First-principles data

r²SCAN+rVV10 run on trigonal SiO2(01-11) deposited on hexagonal Ti(10-10) (remark: this method missed its lab check) finished: electronic permittivity of the film along the normal = 2.46
r²SCAN+rVV10 run on Aea2 Si2CN4(100) on Fm-3m Au(111) (remark: this method missed its lab check) finished: electronic permittivity of the film along the normal = 2.90